DFT results

Compound; Space group; Functional; Total spin moment per formula unit [μB]
CaCuGe2O6; C2/c; r2SCAN+U; 1.0